Q: What does PBEsol on HSE06 bands + SOC give for CdAlAsSe (R3m, #160)?
A: The hole mobility in the ab plane at room temperature is 177.2 cm²/Vs, the hole mobility along the c axis at room temperature is 61.85 cm²/Vs, the average hole drift mobility in the plane of strain at room temperature is 177.2 cm²/Vs and the μh,⊥ (⊥ to strained plane, T = 300 K) is 61.85 cm²/Vs.